Calculated properties

1. HfZrCu2Ga2 in P-6m2, P-6m2 order with 25% unlike pairs: DFT (PBEsol) (remark: doubtful: the cells may differ in a second way, such as a distortion that only some of them made, so their differences needn't come from the stated change) total energy with respect to the P$\bar{6}$m2 configuration with 50% unlike-atom pairs -11.55 meV/atom